DFT results

[HSE06 hybrid DFT] sinoite (Si₂ON₂), interstitial Si (Siᵢ): spectral width of the emission at T = 300 K (h⁺ capture, initial q = 0) = 0.81 eV
[r2SCAN meta-GGA] orthorhombic SnRh₂Ca₆ (Immm, no. 71): average volume of calcium atoms by Bader partitioning = 17.5 Å³, average volume of rhodium atoms by Bader partitioning = 39.7 Å³, average volume of tin atoms by Bader partitioning = 58.3 Å³
[HSE06 hybrid DFT] triclinic C₁₃H₂₀ClN₃O₂ (P1̄, no. 2): calculated minimum direct band gap = 4.00 eV, calculated band gap including spin-orbit coupling = 3.98 eV
[r2SCAN meta-GGA] hexagonal PtRhCo₆ (P6̄m2, no. 187): ε2 at 0.5 eV excluding the intraband (Drude) term = 62, ε2 at 0.75 eV excluding the intraband (Drude) term = 30, ε2 at 1 eV excluding the intraband (Drude) term = 26, ε2 at 1.25 eV excluding the intraband (Drude) term = 35, ε2 at 1.5 eV excluding the intraband (Drude) term = 51, ε2 at 2 eV excluding the intraband (Drude) term = 41
[HSE06 hybrid DFT] tetragonal SrTl₂Te₂ (P4/nmm, no. 129): calculated band gap = 0.37 eV
[r2SCAN meta-GGA] monoclinic CrMnY₂O₆ (P2₁/c, no. 14), (001) slab: specific surface energy = 1.44 J m-2
[r2SCAN meta-GGA] ScMg4Zr (Pmmm): CIE 1976 lightness = 85, CIELAB a* = -1, b* = 9, C* (CIELAB color) = 9
[r2SCAN meta-GGA] tetragonal Hf₂GeAs₃ (P4̄m2, no. 115): enthalpy of formation = -0.79 eV/atom